crystal; symmetry; theory; heat capacity at constant pressure at 300 K by a learned potential [J/(mol K)]; experiment
WRe₄OsC₃; P6₃mc, No. 186; a learned potential, quasi-harmonic to first order, at constant pressure, without any electrons' part, on a structure that the potential relaxed and DFT didn't; 176.4; -
half-Heusler LiMgP; F4̄3m, No. 216; a learned potential, quasi-harmonic to first order, at constant pressure, without any electrons' part, on a structure that the potential relaxed and DFT didn't; 65.1; -
Sr₆Mg₂₃Bi; Fm3̄m, No. 225; a learned potential, quasi-harmonic to first order, at constant pressure, on a structure that the potential relaxed and DFT didn't; 735; -
MgAl6SiSb8; P-42m; a learned potential, quasi-harmonic to first order, at constant pressure, without any electrons' part, on a structure that the potential relaxed and DFT didn't; 363; -
Y8BP6; Fm-3m; a learned potential, quasi-harmonic to first order, at constant pressure, on a structure that the potential relaxed and DFT didn't; 342; -
NdVO₃; P2₁/m, No. 11; a learned potential, quasi-harmonic to first order, at constant pressure, without any electrons' part, on a structure that the potential relaxed and DFT didn't; 99.5; -
ScGa₃S₆; P3̄1c, No. 163; a learned potential, quasi-harmonic to first order, at constant pressure, without any electrons' part, on a structure that the potential relaxed and DFT didn't; 222; -
ScZrRu2; Fm-3m; a learned potential, quasi-harmonic to first order, at constant pressure, without any electrons' part, on a structure that the potential relaxed and DFT didn't; 93.6; -
FeCo₄Ga; P3m1, No. 156; a learned potential, quasi-harmonic to first order, at constant pressure, without any electrons' part, on a structure that the potential relaxed and DFT didn't; 140.4; -
Ba₂MgIrO₆; Fm3̄m, No. 225; a learned potential, quasi-harmonic to first order, at constant pressure, on a structure that the potential relaxed and DFT didn't; 203; -
cobalt aluminate (CoAl2O4); Fd3̄m, No. 227; a learned potential, quasi-harmonic to first order, at constant pressure, without any electrons' part, on a structure that the potential relaxed and DFT didn't; 118.3; heat capacity 132.23 J/(mol K) (298 K)
Ag₂SnTe₃; Immm, No. 71; a learned potential, quasi-harmonic to first order, at constant pressure, without any electrons' part, on a structure that the potential relaxed and DFT didn't; 154.8; -
ZnTi4N3; Cmcm; a learned potential, quasi-harmonic to first order, at constant pressure, on a structure that the potential relaxed and DFT didn't; 155.2; -
Ba₃In₂O₆; I4/mmm, No. 139; a learned potential, quasi-harmonic to first order, at constant pressure, without any electrons' part, on a structure that the potential relaxed and DFT didn't; 242; -
In₂GeTe; I4̄2d, No. 122; a learned potential, quasi-harmonic to first order, at constant pressure, without any electrons' part, on a structure that the potential relaxed and DFT didn't; 96.4; -
MgAl₆SnSb₈; P4̄2m, No. 111; a learned potential, quasi-harmonic to first order, at constant pressure, without any electrons' part, on a structure that the potential relaxed and DFT didn't; 368; -
MgB₂S₄; Imma, No. 74; a learned potential, quasi-harmonic to first order, at constant pressure, without any electrons' part, on a structure that the potential relaxed and DFT didn't; 130.9; -
phosphorus oxynitride (PON); I4₁/a, No. 88; a learned potential, quasi-harmonic to first order, at constant pressure, without any electrons' part, on a structure that the potential relaxed and DFT didn't; 40.8; -
spinel ZnGa2O4; Fd-3m; a learned potential, quasi-harmonic to first order, at constant pressure, without any electrons' part, on a structure that the potential relaxed and DFT didn't; 130.9; -
pentatitanium trisilicide (Ti5Si3); P6₃/mcm, No. 193; a learned potential, quasi-harmonic to first order, at constant pressure, without any electrons' part, on a structure that the potential relaxed and DFT didn't; 174.4; heat capacity 187 J/(mol K) (298.15 K)
YWN₃; C2/c, No. 15; a learned potential, quasi-harmonic to first order, at constant pressure, without any electrons' part, on a structure that the potential relaxed and DFT didn't; 91.5; -